1. TlNiTc2O8 (C2/m): DFT-HSE06 calculated single-spin-channel band gap 3.96 eV
2. cubic AgIr5S8 (F-43m, No. 216): DFT-HSE06 calculated single-spin-channel band gap 0.97 eV
3. cubic Rb4NaHg3F12 (Im-3m, No. 229): DFT-HSE06 calculated single-spin-channel band gap 3.85 eV
4. triclinic Mn12O5F19 (P1, No. 1): DFT-HSE06 calculated single-spin-channel band gap 6.17 eV
5. orthorhombic ThPu2N4 (Cmcm, No. 63): DFT-HSE06 calculated single-spin-channel band gap 1.82 eV
6. monoclinic Ag3ReBr2Cl6 (C2/m, No. 12): DFT-HSE06 calculated single-spin-channel band gap 2.10 eV
7. orthorhombic CaYMn2O6 (Pmn2_1, No. 31): DFT-HSE06 calculated single-spin-channel band gap 4.61 eV
8. monoclinic Ag3PdBr2Cl6 (C2/m, No. 12): DFT-HSE06 calculated single-spin-channel band gap 0.95 eV